{"compound": "triclinic F5 O1 V2", "space_group": "P1, triclinic", "method": "r2SCAN meta-GGA", "cell volume [Å³]": 100.2, "number of atoms in the cell": 8}
{"compound": "monoclinic C3 N1 Ti6", "space_group": "C2, monoclinic", "method": "r2SCAN meta-GGA", "unit cell volume [Å³]": 238.9, "number of formula units Z": 2}
{"compound": "WPt3", "space_group": "I4/mmm", "method": "DFT (PBE)", "unit-cell volume (Z = 2) [Å³]": 124.1}
{"compound": "hexagonal Mo1 N3 W2", "space_group": "P6̄m2, hexagonal", "method": "DFT (PBE)", "unit cell volume (Z = 1) [Å³]": 62.36, "volume per atom [Å³]": 10.39}